Computed values

GGA-PBEsol gives Ta4ZnC2P (P-6m2) a softest optical mode frequency at q = 0 (negative if unstable) of 76.79 1/cm, an e-ph resistivity at 300 K (I ∥ ab) of 29.12 μΩ-cm, a 300 K lattice-scattering resistivity along c of 31.67 μΩ-cm, a λ of 0.387 and an average distance an electron travels between collisions at 300 K of 6.915 nm.